Computed values

Crystal & Symmetry & Theory & Result \\
\hline
tetragonal Na5GdMo4O16 & I41/a, tetragonal & r²SCAN & r.m.s. amplitude of thermal vibration of O along the c-axis at T = 298 K 0.113 Å; root-mean-square displacement of oxygen perpendicular to the c axis at 298 K 0.114 Å \\
orthorhombic Bi2SiO5 & Cmc21, orthorhombic & r²SCAN & root mean square displacement (RMSD) of O along the crystallographic a axis at 298 K 0.102 Å; square root of the b-axis mean-square displacement of O at 298 K 0.102 Å; r.m.s. amplitude of thermal vibration of O along the c-axis at T = 298 K 0.096 Å \\
Ba3Ca2Si2N6 & C2/c & r²SCAN & root mean square displacement (RMSD) of Ba along the crystallographic a axis at 298 K 0.093 Å; square root of the b-axis mean-square displacement of Ba at 298 K 0.090 Å; r.m.s. amplitude of thermal vibration of Ba along the c-axis at T = 298 K 0.091 Å; root mean square displacement (RMSD) of Ca along the crystallographic a axis at 298 K 0.086 Å; square root of the b-axis mean-square displacement of Ca at 298 K 0.089 Å; r.m.s. amplitude of thermal vibration of Ca along the c-axis at T = 298 K 0.097 Å \\
Cu3PSe2S2 & Pmn21 & r²SCAN & root mean square displacement (RMSD) of Se along the crystallographic a axis at 298 K 0.101 Å; square root of the b-axis mean-square displacement of Se at 298 K 0.094 Å; r.m.s. amplitude of thermal vibration of Se along the c-axis at T = 298 K 0.088 Å; root mean square displacement (RMSD) of S along the crystallographic a axis at 298 K 0.091 Å; square root of the b-axis mean-square displacement of S at 298 K 0.094 Å; r.m.s. amplitude of thermal vibration of S along the c-axis at T = 298 K 0.092 Å \\